At the r²SCAN + SOC level, free carriers (electrons) in K2Pb(OH)6 (potassium hexahydroxoplumbate(IV)) (R-3, no. 148) shows a highest power factor normalised by the relaxation time at 300 K of 2.9 ×10¹⁰ W/(m K² s), a highest power factor normalised by the relaxation time at 600 K of 7.9 ×10¹⁰ W/(m K² s) and a highest power factor normalised by the relaxation time at 900 K of 14 ×10¹⁰ W/(m K² s).
At the r²SCAN + SOC level, holes in 2H-MoSe2 (P63/mmc) (remark: The undoped crystal's own electrons and holes change the coefficient by 10 μV/K or more up to 10¹⁸ per cm³ at 900 K, and the second set's often at heavier doping and lower temperature too. Those values hang on the gap, and on giving electrons and holes the same relaxation time. r2SCAN usually makes a gap too narrow. HSE06 gives these bands a gap of 1.37 eV) shows a highest power factor normalised by the relaxation time at 300 K of 5.5 ×10¹⁰ W/(m K² s), a highest power factor normalised by the relaxation time at 600 K of 19 ×10¹⁰ W/(m K² s) and a highest power factor normalised by the relaxation time at 900 K of 37 ×10¹⁰ W/(m K² s).
At the r²SCAN + SOC level, free carriers (electrons) in NaSCN·2H2O (C2/c, no. 15) shows a highest power factor normalised by the relaxation time at 300 K of 8.4 ×10¹⁰ W/(m K² s), a highest power factor normalised by the relaxation time at 600 K of 15 ×10¹⁰ W/(m K² s) and a highest power factor normalised by the relaxation time at 900 K of 19 ×10¹⁰ W/(m K² s).
At the HSE06 + SOC level, holes in SrMgB2O5 (P21/c) (remark: The holes are so heavy that they may hop rather than move in bands, which the calculation assumes) shows a highest power factor normalised by the relaxation time at 600 K of 13 ×10¹⁰ W/(m K² s) and a highest power factor normalised by the relaxation time at 900 K of 14 ×10¹⁰ W/(m K² s).
At the HSE06 + SOC level, free carriers (electrons) in F2 O1 Te1 (P2_1, no. 4) shows a highest power factor normalised by the relaxation time at 300 K of 5.7 ×10¹⁰ W/(m K² s), a highest power factor normalised by the relaxation time at 600 K of 12 ×10¹⁰ W/(m K² s) and a highest power factor normalised by the relaxation time at 900 K of 17 ×10¹⁰ W/(m K² s).
According to HSE06 + SOC, free carriers (electrons) in NbCl4 (niobium tetrachloride) (C2/m, no. 12) has a highest power factor normalised by the relaxation time at 300 K of 7.4 ×10¹⁰ W/(m K² s), a highest power factor normalised by the relaxation time at 600 K of 13 ×10¹⁰ W/(m K² s) and a highest power factor normalised by the relaxation time at 900 K of 13 ×10¹⁰ W/(m K² s).
At the r²SCAN + SOC level, electrons in delta-GeS2 (I41/acd) shows a largest ratio of power factor to scattering time at 300 K with a thermopower of at least 100 μV/K in magnitude of 5.0 ×10¹⁰ W/(m K² s).
According to HSE06 + SOC, holes in SrNb2O6 (P21/c) (remark: The holes are so heavy that they may hop rather than move in bands, which the calculation assumes) has a highest power factor normalised by the relaxation time at 300 K of 12 ×10¹⁰ W/(m K² s), a highest power factor normalised by the relaxation time at 600 K of 14 ×10¹⁰ W/(m K² s) and a highest power factor normalised by the relaxation time at 900 K of 14 ×10¹⁰ W/(m K² s).
According to r²SCAN + SOC, hole-type charge carriers in Al3 As4 Ga1 (P-43m, no. 215) has a largest ratio of power factor to scattering time at 300 K with a thermopower of at least 100 μV/K in magnitude of 8.9 ×10¹⁰ W/(m K² s) and a largest ratio of power factor to scattering time at 600 K with a thermopower of at least 100 μV/K in magnitude of 36 ×10¹⁰ W/(m K² s).
According to r²SCAN + SOC, free carriers (electrons) in Be1 Mg1 P4 Sn2 (I-4, no. 82) has a highest power factor normalised by the relaxation time at 300 K of 15 ×10¹⁰ W/(m K² s), a highest power factor normalised by the relaxation time at 600 K of 53 ×10¹⁰ W/(m K² s) and a highest power factor normalised by the relaxation time at 900 K of 94 ×10¹⁰ W/(m K² s).
According to HSE06 + SOC, hole-type charge carriers in S4 Sn3 (C2/m, no. 12) has a highest power factor normalised by the relaxation time at 300 K of 9.6 ×10¹⁰ W/(m K² s), a highest power factor normalised by the relaxation time at 600 K of 24 ×10¹⁰ W/(m K² s) and a highest power factor normalised by the relaxation time at 900 K of 41 ×10¹⁰ W/(m K² s).
At the r²SCAN + SOC level, free carriers (electrons) in CaGa2O4 (calcium gallate) (Ama2, no. 40) shows a highest power factor normalised by the relaxation time at 300 K of 2.5 ×10¹⁰ W/(m K² s), a highest power factor normalised by the relaxation time at 600 K of 7.1 ×10¹⁰ W/(m K² s) and a highest power factor normalised by the relaxation time at 900 K of 13 ×10¹⁰ W/(m K² s).
At the HSE06 + SOC level, hole-type charge carriers in Ag3 La1 S3 (R-3, no. 148) shows a highest power factor normalised by the relaxation time at 300 K of 22 ×10¹⁰ W/(m K² s), a highest power factor normalised by the relaxation time at 600 K of 40 ×10¹⁰ W/(m K² s) and a highest power factor normalised by the relaxation time at 900 K of 44 ×10¹⁰ W/(m K² s).
At the r²SCAN + SOC level, free carriers (electrons) in PdSeO3 (palladium selenite) (P2_1/m, no. 11) (remark: The undoped crystal's own electrons and holes change the coefficient by 10 μV/K or more up to 10¹⁸ per cm³ at 900 K, and the second set's often at heavier doping and lower temperature too. Those values hang on the gap, and on giving electrons and holes the same relaxation time. r2SCAN usually makes a gap too narrow. HSE06 gives these bands a gap of 2.80 eV) shows a highest power factor normalised by the relaxation time at 300 K of 14 ×10¹⁰ W/(m K² s), a highest power factor normalised by the relaxation time at 600 K of 32 ×10¹⁰ W/(m K² s) and a highest power factor normalised by the relaxation time at 900 K of 42 ×10¹⁰ W/(m K² s).
According to r²SCAN + SOC, free carriers (electrons) in Ba6 F1 Ge2 N1 (P2_1/c, no. 14) (remark: The undoped crystal's own electrons and holes change the coefficient by 10 μV/K or more up to 10¹⁸ per cm³ at 600 K and up to 10¹⁹ at 900 K, and the second set's often at heavier doping and lower temperature too. Those values hang on the gap, and on giving electrons and holes the same relaxation time. r2SCAN usually makes a gap too narrow. HSE06 gives these bands a gap of 0.78 eV) has a highest power factor normalised by the relaxation time at 300 K of 6.2 ×10¹⁰ W/(m K² s), a highest power factor normalised by the relaxation time at 600 K of 17 ×10¹⁰ W/(m K² s) and a highest power factor normalised by the relaxation time at 900 K of 28 ×10¹⁰ W/(m K² s).
At the HSE06 + SOC level, electrons in Ba3CrN3 (P63/m) shows a highest power factor normalised by the relaxation time at 300 K of 1.1 ×10¹⁰ W/(m K² s), a highest power factor normalised by the relaxation time at 600 K of 1.4 ×10¹⁰ W/(m K² s) and a highest power factor normalised by the relaxation time at 900 K of 1.7 ×10¹⁰ W/(m K² s).
According to r²SCAN + SOC, hole-type charge carriers in Cu1 La2 S4 (P2_1/c, no. 14) has a highest power factor normalised by the relaxation time at 300 K of 6.8 ×10¹⁰ W/(m K² s), a highest power factor normalised by the relaxation time at 600 K of 9.7 ×10¹⁰ W/(m K² s) and a highest power factor normalised by the relaxation time at 900 K of 11 ×10¹⁰ W/(m K² s).
According to HSE06 + SOC, hole-type charge carriers in F3 Ga1 H3 N1 (Aem2, no. 39) (remark: The holes are so heavy that they may hop rather than move in bands, which the calculation assumes) has a highest power factor normalised by the relaxation time at 300 K of 19 ×10¹⁰ W/(m K² s), a highest power factor normalised by the relaxation time at 600 K of 21 ×10¹⁰ W/(m K² s) and a highest power factor normalised by the relaxation time at 900 K of 21 ×10¹⁰ W/(m K² s).
At the r²SCAN + SOC level, hole-type charge carriers in Al1 As1 S3 (C2/m, no. 12) (remark: The undoped crystal's own electrons and holes change the coefficient by 10 μV/K or more up to 10¹⁸ per cm³ at 900 K, and the second set's often at heavier doping and lower temperature too. Those values hang on the gap, and on giving electrons and holes the same relaxation time. r2SCAN usually makes a gap too narrow. HSE06 gives these bands a gap of 1.98 eV) shows a highest power factor normalised by the relaxation time at 300 K of 19 ×10¹⁰ W/(m K² s), a highest power factor normalised by the relaxation time at 600 K of 28 ×10¹⁰ W/(m K² s) and a highest power factor normalised by the relaxation time at 900 K of 36 ×10¹⁰ W/(m K² s).
At the r²SCAN + SOC level, holes in K4BaU3O12 (Im-3m) shows a highest power factor normalised by the relaxation time at 300 K of 9.7 ×10¹⁰ W/(m K² s), a highest power factor normalised by the relaxation time at 600 K of 23 ×10¹⁰ W/(m K² s) and a highest power factor normalised by the relaxation time at 900 K of 30 ×10¹⁰ W/(m K² s).
According to HSE06 + SOC, hole-type charge carriers in BaTa2O6 (barium metatantalate) (Pbam, no. 55) has a highest power factor normalised by the relaxation time at 300 K of 14 ×10¹⁰ W/(m K² s), a highest power factor normalised by the relaxation time at 600 K of 31 ×10¹⁰ W/(m K² s) and a highest power factor normalised by the relaxation time at 900 K of 43 ×10¹⁰ W/(m K² s).
At the HSE06 + SOC level, electrons in CaTiN2 (Pmmn) shows a highest power factor normalised by the relaxation time at 300 K of 7.6 ×10¹⁰ W/(m K² s), a highest power factor normalised by the relaxation time at 600 K of 14 ×10¹⁰ W/(m K² s) and a highest power factor normalised by the relaxation time at 900 K of 20 ×10¹⁰ W/(m K² s).
According to r²SCAN + SOC, hole-type charge carriers in As4 Be1 Si2 Zn1 (I-4, no. 82) has a largest ratio of power factor to scattering time at 300 K with a thermopower of at least 100 μV/K in magnitude of 8.9 ×10¹⁰ W/(m K² s) and a largest ratio of power factor to scattering time at 600 K with a thermopower of at least 100 μV/K in magnitude of 36 ×10¹⁰ W/(m K² s).
According to r²SCAN + SOC, hole-type charge carriers in Cd1 S1 Se1 Zn1 (R3m, no. 160) (remark: The undoped crystal's own electrons and holes change the coefficient by 10 μV/K or more up to 10¹⁸ per cm³ at 900 K, and the second set's often at heavier doping and lower temperature too. Those values hang on the gap, and on giving electrons and holes the same relaxation time. r2SCAN usually makes a gap too narrow. HSE06 gives these bands a gap of 1.49 eV) has a highest power factor normalised by the relaxation time at 300 K of 5.1 ×10¹⁰ W/(m K² s), a highest power factor normalised by the relaxation time at 600 K of 18 ×10¹⁰ W/(m K² s) and a highest power factor normalised by the relaxation time at 900 K of 34 ×10¹⁰ W/(m K² s).